DFT results

HSE06 run on ZrRhGa (#187) finished: unit cell volume = 50.32 Å³, number of atoms in the cell = 3
r2SCAN run on KGeP (#186) finished: unit-cell volume (Z = 2) = 151.0 Å³
r2SCAN+D3(BJ) run on HfZr₂NbS₈ (#12) finished: unit cell volume (24 atoms) = 518.4 Å³, volume per atom = 21.60 Å³
GFN1-xTB (tight binding) run on rock-salt lead selenide finished: unit cell volume (8 atoms) = 207.8 Å³, volume per atom = 25.98 Å³